First-principles data

r2SCAN+rVV10 predicts that Ba2MnHfSe5 (#36) has a magnetic moment per atom of 0.00 μ_B/atom.